Calculated properties

Q: What does r²SCAN+U give for KMnF4 [P2_1/c, monoclinic] (temp. 300 K)?
A: The median free path (heat carriers) is 2.8 nm, the median speed (heat carriers) is 2.2 km/s and the median lifetime (heat carriers) is 1.2 ps.

Q: What does r2SCAN meta-GGA give for BiTiNbO6 [P1, triclinic] (temp. 300 K)?
A: The median free path (heat carriers) is 32 nm, the median speed (heat carriers) is 2.5 km/s and the median lifetime (heat carriers) is 11 ps.

Q: What does r²SCAN+rVV10 give for beta-ZrNI (temp. 600 K)?
A: The median free path (heat carriers) is 33 nm, the median speed (heat carriers) is 2.6 km/s and the median lifetime (heat carriers) is 10 ps.

Task: estimate the r²SCAN+U result for CoCrWO6 [P4_2nm, tetragonal] (temp. 600 K).
Answer: median free path (heat carriers) 50 nm, median speed (heat carriers) 3.7 km/s and median lifetime (heat carriers) 13 ps

Q: What does r²SCAN+rVV10 give for Ga2TeSe2 [I4_1md, tetragonal] (temp. 600 K)?
A: The median free path (heat carriers) is 60 nm, the median speed (heat carriers) is 1.8 km/s and the median lifetime (heat carriers) is 29 ps.

Task: estimate the r²SCAN+rVV10 result for CsTmZnSe3 [Cmcm, orthorhombic] (temp. 300 K).
Answer: median free path (heat carriers) 16 nm, median speed (heat carriers) 1.5 km/s and median lifetime (heat carriers) 11 ps

Q: What does r2SCAN meta-GGA give for BaMg(SO4)2 [R-3, rhombohedral] (temp. 600 K)?
A: The median free path (heat carriers) is 5.9 nm, the median speed (heat carriers) is 2.5 km/s and the median lifetime (heat carriers) is 2.2 ps.

Task: estimate the r²SCAN+rVV10 result for La2AgGaSe5 [Cmc2_1, orthorhombic] (temp. 300 K).
Answer: median free path (heat carriers) 14 nm, median speed (heat carriers) 1.7 km/s and median lifetime (heat carriers) 7.0 ps

Task: estimate the r²SCAN+rVV10 result for ZnAl2TeSe3 [P1, triclinic] (temp. 300 K).
Answer: median free path (heat carriers) 110 nm, median speed (heat carriers) 2.3 km/s and median lifetime (heat carriers) 44 ps

Task: estimate the r²SCAN+U result for Ca2AlVO5 [Cm, monoclinic] (temp. 300 K).
Answer: median free path (heat carriers) 14 nm, median speed (heat carriers) 3.9 km/s and median lifetime (heat carriers) 3.9 ps

Task: estimate the r2SCAN meta-GGA result for γ-MnP4 (temp. 600 K).
Answer: median free path (heat carriers) 52 nm, median speed (heat carriers) 4.7 km/s and median lifetime (heat carriers) 9.9 ps

Task: estimate the r2SCAN meta-GGA result for CaCTeO5 [Pbca] (at 600 K).
Answer: median free path (heat carriers) 8.8 nm, median speed (heat carriers) 2.6 km/s and median lifetime (heat carriers) 3.2 ps

Task: estimate the r2SCAN meta-GGA result for Ca2BiScO6 [P21/c] (at 600 K).
Answer: median free path (heat carriers) 18 nm, median speed (heat carriers) 3.3 km/s and median lifetime (heat carriers) 3.9 ps

Q: What does r2SCAN meta-GGA give for Hf(SeO3)2 [P2_1/c, monoclinic] (temp. 300 K)?
A: The median free path (heat carriers) is 4.0 nm, the median speed (heat carriers) is 1.8 km/s and the median lifetime (heat carriers) is 2.4 ps.

Q: What does r2SCAN meta-GGA give for pabstite (BaSnSi3O9) (temp. 300 K)?
A: The median free path (heat carriers) is 39 nm, the median speed (heat carriers) is 3.0 km/s and the median lifetime (heat carriers) is 10 ps.

Task: estimate the r2SCAN meta-GGA result for La3NS3 [Pnma, orthorhombic] (temp. 600 K).
Answer: median free path (heat carriers) 6.6 nm, median speed (heat carriers) 1.9 km/s and median lifetime (heat carriers) 3.6 ps

Q: What does r²SCAN+rVV10 give for Sr3SbN [P6_3/mmc, hexagonal] (temp. 600 K)?
A: The median free path (heat carriers) is 4.9 nm, the median speed (heat carriers) is 2.5 km/s and the median lifetime (heat carriers) is 1.9 ps.

Task: estimate the r²SCAN+rVV10 result for CsHoCoSe3 [Cmcm, orthorhombic] (temp. 600 K).
Answer: median free path (heat carriers) 6.8 nm, median speed (heat carriers) 1.5 km/s and median lifetime (heat carriers) 4.7 ps

Q: What does r²SCAN+U give for Ba3NiSb2O9 [P6_3/mmc, hexagonal] (temp. 600 K)?
A: The median free path (heat carriers) is 4.4 nm, the median speed (heat carriers) is 2.6 km/s and the median lifetime (heat carriers) is 1.6 ps.

Task: estimate the r2SCAN meta-GGA result for BaScSe2F [P4/mmm] (at 600 K).
Answer: median free path (heat carriers) 3.8 nm, median speed (heat carriers) 2.7 km/s and median lifetime (heat carriers) 1.0 ps

Q: What does r2SCAN meta-GGA give for La2MgO2Se2 [P-4m2] (at 600 K)?
A: The median free path (heat carriers) is 8.5 nm, the median speed (heat carriers) is 2.3 km/s and the median lifetime (heat carriers) is 4.3 ps.

Task: estimate the r²SCAN+rVV10 result for Sc2GeTe4 [C2/m, monoclinic] (temp. 300 K).
Answer: median free path (heat carriers) 11 nm, median speed (heat carriers) 1.8 km/s and median lifetime (heat carriers) 6.3 ps

Q: What does r2SCAN meta-GGA give for YTiO3F [C2/m, monoclinic] (temp. 300 K)?
A: The median free path (heat carriers) is 23 nm, the median speed (heat carriers) is 2.8 km/s and the median lifetime (heat carriers) is 6.1 ps.

Task: estimate the r²SCAN+U result for MnSnSb2O8 [Cmmm] (at 300 K).
Answer: median free path (heat carriers) 73 nm, median speed (heat carriers) 3.7 km/s and median lifetime (heat carriers) 19 ps